First-principles data

Formula	Space group	Method	Result
Sc2TaCo3	Cmmm	DFT (r2SCAN)	states at Fermi level with spin-orbit coupling 0.33 per eV per atom; cohesive energy with spin-orbit coupling 5.21 eV/atom
BaY5Ag6	Cmmm	DFT (r2SCAN)	absorption of a small sphere in water (400 to 700 nm) 31 μm²/μm³; absorption of a small sphere in water (700 to 1350 nm) 8.2 μm²/μm³